Cu3Au-type HfRh₃ by the Boltzmann equation for a metal (on r²SCAN's electron-phonon coupling, with PBEsol's spin-orbit correction) -> electronic mean free path ℓ at room temperature from r²SCAN, with any spin–orbit coupling correction included 7.6 nm, phonon contribution to the electrical resistivity at room temperature at the r2SCAN level, with any spin-orbit coupling (SOC) correction included 11.94 μΩ·cm, line resistivity at 8 nm linewidth and 300 K (square cross-section, r2SCAN with any spin-orbit coupling correction) 20.4 μΩ·cm, electron momentum relaxation time at room temperature (Drude model) 11.3 fs, resistivity along the most resistive direction divided by that along the least resistive (r²SCAN, any spin-orbit correction included) 1.00, ρph(300 K) along the best-conducting direction (r2SCAN, SOC-corrected where applicable) 11.94 μΩ·cm